Calculated properties

Cr4 Mo1 [I4/m] by r2SCAN → bulk modulus 124 GPa
Ca2MgPtO6 [P21/c] by r2SCAN → bulk modulus 145 GPa